Task: estimate the r²SCAN result for La2Ir3Pd2B4 (space group Fmmm).
Answer: shear modulus 70.1 GPa, Young's modulus 187 GPa, Poisson ratio 0.34, density 11.4 g/cm³, hydrostatic bulk modulus 188 GPa and universal anisotropy index 0.63

Q: What does r²SCAN give for SnZr$_2$Er (space group Cmcm)?
A: The shear modulus is 48 GPa and the Young's modulus is 120 GPa.

Task: estimate the GGA-PBEsol result for Fr$_2$GeO$_3$ (space group Cmce).
Answer: shear modulus 11 GPa and Young's modulus 30 GPa

Q: What does r²SCAN give for Fe$_4$ZrP$_{12}$ (space group Im$\bar{3}$)?
A: The shear modulus is 135 GPa and the Young's modulus is 321 GPa.

Task: estimate the r²SCAN+rVV10 result for NpLi$_4$O$_5$ (space group I4/m).
Answer: shear modulus 62 GPa and Young's modulus 152 GPa

Task: estimate the r²SCAN result for Zn$_2$Ge$_3$O$_8$ (space group Cmc2$_1$).
Answer: shear modulus 86 GPa and Young's modulus 223 GPa

Q: What does r²SCAN give for Zn$_{10}$LaSr (space group Pmmm)?
A: The shear modulus is 40.2 GPa, the Young's modulus is 102 GPa, the Poisson ratio is 0.27, the density is 6.76 g/cm³, the hydrostatic bulk modulus is 71.8 GPa and the universal anisotropy index is 0.56.

Task: estimate the r²SCAN result for Al$_3$Sc$_2$Y$_3$O$_{12}$ (space group Ia$\bar{3}$d).
Answer: shear modulus 91.8 GPa, Young's modulus 234 GPa, Poisson ratio 0.27, density 4.46 g/cm³, hydrostatic bulk modulus 171 GPa and universal anisotropy index 0.02

Q: What does r²SCAN give for IrV$_3$Zr$_2$ (space group R$\bar{3}$m)?
A: The shear modulus is 75.4 GPa, the Young's modulus is 199 GPa, the Poisson ratio is 0.32, the density is 8.84 g/cm³, the hydrostatic bulk modulus is 187 GPa and the universal anisotropy index is 0.16.

Task: estimate the r²SCAN+rVV10 result for In$_7$ZnPd$_6$Rh$_2$ (space group Fd$\bar{3}$m).
Answer: shear modulus 52 GPa and Young's modulus 140 GPa

Task: estimate the r²SCAN result for V2CoRhGe2 (space group Pm).
Answer: shear modulus 78.9 GPa, Young's modulus 208 GPa, Poisson ratio 0.32, density 7.66 g/cm³, hydrostatic bulk modulus 189 GPa and universal anisotropy index 0.14

Task: estimate the r²SCAN result for Zn$_4$AgSc (space group P6/mmm).
Answer: shear modulus 42.3 GPa, Young's modulus 110 GPa, Poisson ratio 0.30, density 7.15 g/cm³, hydrostatic bulk modulus 90.1 GPa and universal anisotropy index 0.43